First-principles data

We ran RPBE on the (0001) surface of MgTl (space group R-3m) (remark: relaxed again to a c axis 6% longer than its try's) and found that its adsorption energy of Cl by RPBE is -0.41 eV.